Simulation summary

According to r²SCAN+rVV10, CsSnS3 (P-1) has a unit cell volume of 302.0 Å³, a number of atoms in the cell of 10 and a volume per atom of 30.20 Å³. According to GGA-PBEsol, SrMgSb (I4/mmm) has a unit cell volume of 346.1 Å³ and a number of formula units Z of 4. According to rVV10, CaTc2O8 (P-3m1) has a unit-cell volume of 174.6 Å³ and a number of atoms in the cell of 11. At the r²SCAN level, Dy2SnSe (I41/amd) shows a unit cell volume (16 atoms) of 431.5 Å³. According to GGA-PBEsol, tetratantalum hafnium pentacarbide (I4/mmm) has a volume of the unit cell (Z = 2) of 223.6 Å³. According to PET-OMat-S (machine-learned potential), MAX-phase niobium gallium carbide has a unit cell volume (8 atoms) of 118.2 Å³. At the GGA-PBEsol level, NbTaC2 (R-3m) shows a volume of the unit cell (hexagonal axes) of 131.9 Å³ and a number of atoms in the cell of 12. According to HSE, Cs2KOI (P4/mmm) has a unit cell volume of 189.3 Å³, a number of formula units Z of 1 and a volume per atom of 37.87 Å³. At the EAM (force field) level, PtAu (Pm-3m) shows a volume of the unit cell of 32.60 Å³ and a number of formula units Z of 1. At the GGA-PBE level, ScInN2 (P4/mmm) shows a conventional cell volume of 49.85 Å³, a number of atoms in the cell of 4 and a volume per atom of 12.46 Å³. At the r²SCAN+SOC level, AgCNS (R3m) shows a cell volume V (hexagonal axes, Z = 3) of 272.1 Å³. At the HSE level, HgSiN2 (Pna21) shows a unit-cell volume of 193.9 Å³ and a number of atoms in the cell of 16.